* RuCo2ScB (P4/mmm): r2SCAN magnetic moment at the Sc site -0.17 μ_B, magnetic moment at the Co site 1.17 μ_B, magnetic moment at the Ru site 0.07 μ_B, magnetic moment at the B site -0.07 μ_B
* Al2Pt2Ni2MnTi (P-4m2): r2SCAN magnetic moment at the Ti site 0.15 μ_B, magnetic moment at the Mn site 3.90 μ_B, magnetic moment at the Ni site 0.44 μ_B, magnetic moment at the Pt site 0.13 μ_B
* C12H7CeN2O7 (Cc): r2SCAN+rVV10 magnetic moment at the Ce site 0.92 μ_B
* Ta2PuO7 (C2/m): r2SCAN+U magnetic moment at the Pu site 3.67 μ_B
* CuSc2(P2O7)2 (P21/c): r2SCAN+U magnetic moment at the Cu site 0.73 μ_B
* MnCaKBr6 (P-31c): r2SCAN+U+rVV10 magnetic moment at the Mn site 4.17 μ_B, magnetic moment at the Br site -0.05 μ_B
* RhFe4V (Cmmm): r2SCAN magnetic moment at the V site -1.91 μ_B, magnetic moment at the Rh site 0.76 μ_B
* InMn5Ti6 (Immm): r2SCAN magnetic moment at the In site -0.05 μ_B
* MgAg2F5 (Pbcn): r2SCAN magnetic moment at the Ag site 0.31 μ_B
* Al3AcEuO7 (P2_1): r2SCAN magnetic moment at the Eu site 6.74 μ_B
* MnCuRbS3 (P2_1/m): r2SCAN magnetic moment at the Cu site -0.08 μ_B, magnetic moment at the Mn site 3.26 μ_B
* MnBa2KCl8 (P-1): r2SCAN+U+rVV10 magnetic moment at the Mn site 3.78 μ_B